1. Co$_{8}$Si (cobalt silicide) in #139: DFT (r2SCAN) calculated band gap 0.00 eV
2. ordered Cd$_{0.25}$Zn$_{0.75}$S(2 1 0) slab in #215, top layer a half-occupied layer of Zn, then S, Zn (out of CdZn) and S, from the bulk band edges: hybrid DFT (HSE06) surface ionisation energy 6.45 eV
3. lead(II) zirconate (PbZrO$_{3}$) in #99: DFT (r2SCAN) (remark: signs depend on the cell's orientation) second-order nonlinear coefficient d$_{31}$ -6.06 pm/V, second-order nonlinear coefficient d$_{33}$ -0.88 pm/V
4. Y-Rh-Zn compound Y$_{4}$Rh$_{2}$Zn$_{5}$ in #10: DFT (r2SCAN) optical reflectivity R at 450 nm 53 %, optical reflectivity R at 550 nm 60 %, optical reflectivity R at 633 nm 63 %, optical reflectivity R at 650 nm 64 %
5. Mg-Zn-Ga compound MgZn$_{3}$Ga in #11: DFT (r2SCAN) CIE L* 90, CIELAB red-green coordinate a* 0.00, CIELAB b* (+ yellow, − blue) -2, C*$_{ab}$ 2
6. La-Ni-Au-Al compound LaNiAuAl$_{5}$ in #44: DFT (r2SCAN) density of states at the Fermi level with spin-orbit coupling 0.29 per eV per atom
7. CaV2O4 in P21/c, (001) surface, ending in Ca over O, from the bulk band edges: r2SCAN+U E$_{vac}$ − E$_{CBM}$ 1.57 eV
8. Li-Hf-Pt-In compound LiHfPtIn in #216: DFT (r2SCAN) direction-averaged hole mass m$_{h}$ (harmonic mean) 0.543 m_e
9. K2TiBr2Cl4 in #139: hybrid DFT (HSE06) calculated band gap 2.96 eV
10. Ir-Pd compound IrPd$_{8}$ in #139: DFT (r2SCAN) magnetic moment per atom 0.49 μB/atom
11. Hf-Rh-Al compound Hf$_{2}$RhAl$_{3}$ in #166, (10$\bar{1}$1)-oriented surface, top layer RhAl$_{2}$, then Hf: DFT (r2SCAN) WF 4.52 eV
12. CaSrPbBaTe$_{4}$ in #10: DFT (r2SCAN) bulk modulus K 36 GPa
13. Hf-Pd-Cu compound HfPdCu in #129: DFT (r2SCAN) density ρ 12.07 g/cm^3, energy relative to competing phases 22 meV/atom, atomization energy per atom 5.31 eV per atom, N(E$_{F}$) 0.32 per eV per atom
14. Ba$_{4}$SnAs$_{4}$ (barium tin arsenide) in #137: r2SCAN and r2SCAN+rVV10 electronic dielectric constant 8.60, ionic contribution to the dielectric constant 10.7, refraction index 2.93, refractive index anisotropy (Δn) 0.020, sub-gap reflectivity R 0.242, electronic polarizability 53.9 Å³ per formula unit
15. Ce$_{3}$B$_{2}$N$_{4}$ in #71: DFT (r2SCAN) magnetic moment per atom 0.00 μB/atom
16. Sr-Ni-Pt compound SrNi$_{2}$Pt$_{3}$ in #191: DFT (r2SCAN) V/N 16.9 Å³/atom
17. AgCsB$_{2}$Br$_{8}$ in #147: r2SCAN+rVV10 mean Bader basin volume V$_{Bader}$ of Cs 36.2 Å3, mean Bader basin volume V$_{Bader}$ of Ag 20.6 Å3, mean Bader basin volume V$_{Bader}$ of B 4.6 Å3, mean Bader basin volume V$_{Bader}$ of Br 33.6 Å3
18. Cs$_{2}$CeUSe$_{6}$ (cesium cerium uranium selenide) in #225: r2SCAN+rVV10 conduction-band density-of-states effective mass 35 m_e, electron effective density of states (Nc) at 300 K 5.2e+21 per cm³, ΔE to next CB 0.04 eV, hole effective mass 0.46 m_e, density of states effective mass of holes 2.3 m_e, effective density of states at the valence band edge at 300 K 8.9e+19 per cm³
19. Rb$_{2}$NaTeF in #123: DFT (r2SCAN) direction-averaged hole mass m$_{h}$ (harmonic mean) 0.611 m_e
20. amorphous Sb$_{19}$Se$_{81}$ (at.%): r2SCAN+rVV10 (remark: a learned potential made the glass) density ρ 4.686 g/cm^3, average distance between bonded atoms 2.512 angstrom, ΔE$_{f}$ -0.0264 eV per atom
21. ScNiSi$_{2}$ (scandium nickel silicide) in #63: DFT (r2SCAN) average interband ε₂ between 800 and 2500 nm 23
22. K5Tl3O in Cmcm: r2SCAN shifted to the HSE06 gap calculated absorption onset energy minus bandgap 0.40 eV, direct absorption edge (α = 10 μm⁻¹) 1.06 eV, direct contribution to the absorption coefficient at 589 nm 66 per μm, ideal PCE at 0.5 μm absorber thickness (direct transitions only) 4.5 %
23. barium indium niobate (Ba$_{2}$InNbO$_{6}$) in #123: r2SCAN shifted to the HSE06 gap ordinary-ray index of refraction at a wavelength of 589 nm 2.15, refractive index n in the crystallographic c direction at λ = 589 nm 2.21
24. SrAg$_{2}$Sb$_{2}$ (strontium silver antimonide) in #129: r2SCAN+rVV10 density of states at the Fermi level with spin-orbit coupling 0.26 per eV per atom